Simulation summary

BiSb2S3 (P3m1, no. 156) | PBE+D3(BJ) | cell volume (12 atoms) 303.3 Å³